Simulation summary

Calculations on TaO2Br (Cmcm) with r2SCAN+rVV10 yield a free path beyond which half of the heat is carried at 300 K by the Boltzmann equation in r2SCAN of 23.1 nm, a mean lattice thermal conductivity with one isotope of each element at 300 K by the Boltzmann equation in r2SCAN of 7.98 W/(m K), a share of the heat-carrying phonons' scattering that is by four-phonon collisions at 300 K by the Boltzmann equation in r2SCAN of 10 % and a lattice thermal conductivity in r2SCAN with dispersion forces at 300 K in the best direction of 11.6 W/(m K).